Simulation summary

r2SCAN+rVV10 gives HMgTe (C2/m) a density-of-states mass md* for holes of 6.0 mₑ, an effective density of states for holes at T = 300 K of 3.7e+20 per cm³ and a splitting of the top two valence bands of 0.05 eV.
r2SCAN+rVV10 gives GeNO2 (P2/m) a density-of-states mass md* for holes of 9.7 mₑ, an effective density of states for holes at T = 300 K of 7.5e+20 per cm³ and a splitting of the top two valence bands of 0.02 eV.